First-principles data

| formula | space group | theory | remark | result |
|---|---|---|---|---|
| ErSnO | P4/nmm | PBEsol | another spin order may be lower | total spin moment per formula unit 2.75 μB |
| Hg₈Cd₃WTe₁₂ | No. 1 | r²SCAN+rVV10 | the magnetic order is undecided | magnetic moment 0.00 μB per formula unit |
| FeB₄ | No. 137 | PBE | - | net moment 0.00 μB/formula unit |
| KV₃O₇ | No. 59 | r2SCAN | the magnetic order is undecided | total magnetic moment per formula unit 0.00 μB |
| RbLiCdO₂ | No. 12 | r2SCAN | - | total magnetic moment 0.00 μB per formula unit |
| Co₃AgSn₃ | No. 8 | r2SCAN | another spin order may be lower | total spin moment 3.47 μB per formula unit |
| SrTa2O6 | Cmcm | r2SCAN | - | net magnetic moment 0.00 μB per formula unit |
| SrVFeP₂ | No. 119 | LDA | another spin order may be lower | total spin moment 0.94 μB per formula unit |
| HfFe₄Si₂ | No. 136 | PBE | - | magnetic moment per formula unit 0.00 μB |
| Ru3Ge | P21/m | r2SCAN | - | total magnetic moment 0.00 μB per formula unit |
| Cu₁₆Be₇SnGe₈Te₃₂ | No. 81 | HSEsol | - | net moment per formula unit 0.00 μB |
| CaNiSi2 | Cmcm | r2SCAN | - | total spin moment per formula unit 0.00 μB |
| Lu3ZnN | Pm-3m | r2SCAN | - | total magnetic moment per formula unit 0.00 μB |
| YAsO₄ | No. 63 | r2SCAN | - | total spin moment 0.00 μB/formula unit |
| Y₅Rh₂O₁₂ | No. 12 | HSE06 | - | total magnetic moment 3.00 μB per formula unit |
| Cd2SiO4 | Pnma | r²SCAN+rVV10 | - | total spin moment 0.00 μB per formula unit |